| formula | space group | method | remark | result |
|---|---|---|---|---|
| orthorhombic Bi$_2$SiO$_5$ | Cmc2$_1$, No. 36 | SevenNet-l3i5 (machine-learned potential) | - | cell volume (Z = 4) 462.9 Å³ |
| Tl2Zr(BO3)2 | R-3m | r2SCAN | - | unit cell volume (hexagonal axes, 33 atoms) 476.5 Å³; volume per atom 14.44 Å³ |
| CsYMnCl6 | P-31c | HSE06 | - | cell volume V (Z = 2) 623.6 Å³ |
| La4Al3GaO12 | P-1 | r2SCAN | - | unit cell volume 222.6 Å³; number of atoms in the cell 20 |
| B2 ScCu | Pm-3m | PBE | - | unit cell volume 34.60 Å³; number of formula units Z 1; volume per atom 17.30 Å³ |
| TaNbC2 | Pmm2 | MACE-MPA-0 (machine-learned potential) | - | volume of the conventional unit cell 46.94 Å³; number of formula units Z 1; volume per atom 11.74 Å³ |
| In2YAl2N5 | I-4m2 | PET-OMAD-S (machine-learned potential) | - | unit cell volume (20 atoms) 274.4 Å³ |
| BaSrCu2Sb2 | Imm2 | PBEsol | - | volume of the unit cell (24 atoms) 639.8 Å³ |
| Ge$_2$TiSiO$_8$ | Pmmm, No. 47 | PBEsol | - | unit cell volume (Z = 1) 112.3 Å³ |
| Cu$_3$Au$_4$Al$_2$ | C2/m, No. 12 | r2SCAN | - | volume of the unit cell (Z = 2) 268.2 Å³ |
| LaAg$_2$Al$_2$ | I4/mmm, No. 139 | r2SCAN | - | cell volume (Z = 2) 215.1 Å³ |
| NiZr4N5 | I4/m | HSE06 | - | cell volume V 230.1 Å³; number of atoms in the cell 20 |
| Sr$_2$Zn$_3$Al$_5$ | P$\bar{4}$m2, No. 115 | PBEsol | - | unit cell volume 205.9 Å³; number of formula units Z 1 |
| cubic AlN | F$\bar{4}$3m, No. 216 | PBEsol | - | cell volume 84.79 Å³; number of formula units Z 4; volume per atom 10.60 Å³ |
| SnLa$_2$TiO$_6$ | R$\bar{3}$, No. 148 | MACE-MPA-0 (machine-learned potential) | - | unit cell volume (hexagonal axes, Z = 3) 442.7 Å³; volume per atom 14.76 Å³ |
| V$_3$Se$_4$ | C2/m, No. 12 | r2SCAN | - | unit-cell volume 271.6 Å³; number of formula units Z 2; volume per atom 19.40 Å³ |
| tetragonal CaTaNO₂ | P4mm | SevenNet-0+D3(BJ) (machine-learned potential) | doubtful: it relaxed to a cell whose proportions differ from the given one's by over 8% | unit-cell volume (Z = 1) 65.09 Å³ |
| FePd | Pm-3m | MACE-MPA-0 (machine-learned potential) | not the ground state | cell volume (2 atoms) 28.70 Å³; volume per atom 14.35 Å³ |
| Ca$_2$AgZn$_3$As$_4$ | P$\bar{3}$m1, No. 164 | r2SCAN | - | unit cell volume 423.6 Å³; number of atoms in the cell 20 |
| Rb$_2$BaTi$_2$O$_6$ | I4/mmm, No. 139 | r2SCAN | - | cell volume 352.2 Å³; number of formula units Z 2 |
| InAuO | Cmme, No. 67 | PBEsol | - | conventional cell volume (Z = 4) 236.7 Å³ |
| MoIrCo$_3$Ni$_3$ | P$\bar{4}$m2, No. 115 | r2SCAN | doubtful | cell volume 93.91 Å³; number of atoms in the cell 8 |
| GaSc$_3$InN$_5$ | Imm2, No. 44 | HSE06 | - | cell volume V 223.6 Å³; number of formula units Z 2 |
| La$_2$Cu$_3$Si | Pmm2, No. 25 | N12 | - | unit cell volume (6 atoms) 123.5 Å³; volume per atom 20.59 Å³ |
| YIrSb | P$\bar{6}$2m, No. 189 | r2SCAN | - | unit cell volume (Z = 3) 190.3 Å³; volume per atom 21.14 Å³ |
| K$_2$MnI$_2$Br$_2$ | C2/m, No. 12 | r2SCAN+U+rVV10 | - | unit-cell volume 491.3 Å³; number of atoms in the cell 14; volume per atom 35.09 Å³ |
| TmScO$_2$Te | P2$_1$/m, No. 11 | r2SCAN | - | unit cell volume (10 atoms) 181.8 Å³ |
| Mo$_2$As$_3$P | P1, No. 1 | PBEsol | - | volume of the unit cell 193.3 Å³; number of formula units Z 2 |
| SnPb4S3Se2 | I4/mmm | HSE06 | - | volume of the conventional unit cell 547.4 Å³; number of formula units Z 2; volume per atom 27.37 Å³ |
| In$_2$MoO$_5$ | I$\bar{4}$, No. 82 | r2SCAN+U | - | unit cell volume 989.6 Å³; number of formula units Z 10 |
| TiMoS$_4$ | P$\bar{6}$m2, No. 187 | GFN1-xTB (tight binding) | doubtful: it relaxed to a cell whose proportions differ from the given one's by over 8% | cell volume (6 atoms) 105.6 Å³; volume per atom 17.61 Å³ |
| rocksalt RbCl | - | PBE | - | volume of the unit cell 300.3 Å³; number of formula units Z 4; volume per atom 37.53 Å³ |